At the r2SCAN level, BaRh$_6$Si$_4$ [P-6m2] shows a density of states within about 0.4 eV of the Fermi level of 0.336 states/eV per atom.
At the v2-sregTM level, neutral Va$_{Al}$ (18-fold site) in AlCCrZr [P-6m2] (32-atom host supercell) shows a density of states within about 0.4 eV of the Fermi level of 0.538 states/eV per atom, a spin polarisation near the Fermi level of 15.04 %, a net spin moment of the cell of 14.56 μB and a largest spin moment on one atom of 2.135 μB.
At the HSE06 level, Na substituting for Ag in Ti2Ag [I4/mmm] (11.1% Na) shows a density of states within about 0.4 eV of the Fermi level of 0.501 states/eV per atom.
At the SG4 level, body-centered cubic metallic silver shows a density of states within about 0.4 eV of the Fermi level of 0.276 states/eV per atom.
At the PBEsol level, Co$_2$Hf$_4$IrNi [Pmm2] shows a density of states within about 0.4 eV of the Fermi level of 0.744 states/eV per atom.
According to r2SCAN, Ge$_4$Si$_4$Ti$_3$W [P2] has a density of states within about 0.4 eV of the Fermi level of 0.359 states/eV per atom.
According to r2SCAN+D3(BJ)-ATM, neutral Va$_{Ir}$ in IrRh [R-3m] (32-atom host supercell) has a density of states within about 0.4 eV of the Fermi level of 1.094 states/eV per atom.
At the LDA level, neutral O$_{i}$ in AsGa$_5$N$_4$ [R3m] (30-atom host supercell) shows a density of states within about 0.4 eV of the Fermi level of 0.054 states/eV per atom.
At the r2SCAN+rVV10 level, MnRh$_6$Sc [Pmmm] shows a density of states within about 0.4 eV of the Fermi level of 0.986 states/eV per atom and a largest spin moment on one atom of 3.853 μB.
According to rev-vdW-DF2, Nb3WS8 [R-3m] has a density of states within about 0.4 eV of the Fermi level of 0.499 states/eV per atom and an energy of mixing from NbS2 and WS2 in the R-3m structure of 4.785 meV/atom.
According to r2SCAN, Ti4Mn3Fe [I4/mmm] (+1.6% uniaxial strain along [001]) has a density of states within about 0.4 eV of the Fermi level of 1.101 states/eV per atom, an energy relative to the unstrained cell of 3.028 meV/atom and a uniaxial stress, positive in tension of 4.646 GPa.
At the r2SCAN level, AlLa$_2$NY [P4/mmm] shows a density of states within about 0.4 eV of the Fermi level of 0.482 states/eV per atom, a shear modulus (Hill average) of 50.38 GPa, a Young's modulus (Hill average) of 123.7 GPa, a highest zone-centre vibration of the computed cell of 345.0 cm⁻¹, a Poisson's ratio (Hill average) of 0.227 and a longitudinal speed of sound in a polycrystal of 5.132 km/s.
At the TM level, neutral Va$_{Pt}$ (site 2 of 2) in MgPt$_4$ScSi$_2$ [Amm2] (24-atom host supercell) shows a density of states within about 0.4 eV of the Fermi level of 0.358 states/eV per atom.
At the HSE06 level, BiNbTi [P4/nmm] (remark: doubtful: the average over energy may be far from the value at the Fermi level itself, and can even change the other way) shows a density of states within about 0.4 eV of the Fermi level of 0.420 states/eV per atom.
According to r2SCAN+D3(BJ)-ATM, LaCu3O4 [Pm-3n] (at 4 GPa) has a density of states within about 0.4 eV of the Fermi level of 0.395 states/eV per atom.
According to r2SCAN+SOC, a neutral Au monovacancy in Mg4Rh2AuCu [R-3m, rhombohedral] (32-atom cell) has a density of states within about 0.4 eV of the Fermi level of 0.358 states/eV per atom.
At the PBEsol level, PoTi [P6$_3$/mmc] shows a density of states within about 0.4 eV of the Fermi level of 0.858 states/eV per atom.
According to SG4, Pb$_3$Sn [P-4m2] has a density of states within about 0.4 eV of the Fermi level of 0.257 states/eV per atom and an energy of mixing from Sn and Pb in the Fd-3m structure of 19.44 meV/atom.
At the HSE06 level, Sc8In2AlGa [Imm2] shows a density of states within about 0.4 eV of the Fermi level of 0.854 states/eV per atom, a shear modulus (Hill average) of 43.70 GPa, a Young's modulus (Hill average) of 109.4 GPa, a highest zone-centre vibration of the computed cell of 275.8 cm⁻¹, an energy of mixing from Sc4InAl and Sc4InGa in the P-6m2 structure of -2.913 meV/atom and a Poisson's ratio (Hill average) of 0.252.
At the PBEsol level, C$_4$SiTa$_2$Ti [P3m1] (P3m1-ordered, unlike-pair fraction 40%) shows a density of states within about 0.4 eV of the Fermi level of 0.405 states/eV per atom.
According to r2SCAN+rVV10, Pb substituting for Sn (site 3 of 3) in Sn5BiSe6 [C2/m] (1 in 20) (remark: doubtful: the cells may differ in a second way, such as a distortion that only some of them made, so their differences needn't come from the stated change) has a density of states within about 0.4 eV of the Fermi level of 0.326 states/eV per atom.
According to SCAN+rVV10, C$_2$Ge$_2$Si$_3$ [R3m] has a density of states within about 0.4 eV of the Fermi level of 0.126 states/eV per atom.
At the HISS level, B$_{C}$ (next to 4 Nb and 2 V) in C$_5$Nb$_4$V [C2/m] (1 out of 15) shows a density of states within about 0.4 eV of the Fermi level of 0.230 states/eV per atom.
According to optB88-vdW+U+SOC, rhombohedral perovskite NiO$_3$Pr has a density of states within about 0.4 eV of the Fermi level of 0.321 states/eV per atom, a largest spin moment on one atom of 1.859 μB and a largest orbital moment on one atom, in size of 0.373 μB.
At the HSE03 level, Al substituting for Ge in Nb4GeC2Sb [P-6m2] (1 in 4) shows a density of states within about 0.4 eV of the Fermi level of 0.404 states/eV per atom.
At the MS-B86bl level, Ag$_3$O [P-31m] shows a density of states within about 0.4 eV of the Fermi level of 0.205 states/eV per atom.
At the r2SCAN+rVV10 level, AlCo$_2$Ir$_2$Ti$_2$Zn [P-4m2] shows a density of states within about 0.4 eV of the Fermi level of 0.324 states/eV per atom, a spin polarisation near the Fermi level of 59.55 % and a largest spin moment on one atom of 1.062 μB.
According to HSE12s, Al$_2$AsGaN$_2$ [P1] has a density of states within about 0.4 eV of the Fermi level of 0.036 states/eV per atom.
According to LDA, U2RuGa8 [P4/mmm] (+2.4% uniaxial strain along [001], other dimensions held) (remark: not the ground state) has a density of states within about 0.4 eV of the Fermi level of 1.242 states/eV per atom, a spin polarisation near the Fermi level of 30.47 %, an energy relative to the unstrained cell of 5.463 meV/atom and a uniaxial stress, positive in tension of 4.086 GPa.
At the WC level, W$_{Pt}$ in Al$_3$Pt$_2$ [P-3m1] (1 out of 18) shows a density of states within about 0.4 eV of the Fermi level of 0.297 states/eV per atom.
According to PBEsol, neutral Va$_{N}$ (site 3 of 4) in HfN$_6$Ti$_5$ [P4/mmm] (48-atom host supercell) has a density of states within about 0.4 eV of the Fermi level of 0.419 states/eV per atom.
According to SOGGA, Sr2Pt3PdSi4 [P-4m2] has a density of states within about 0.4 eV of the Fermi level of 0.470 states/eV per atom.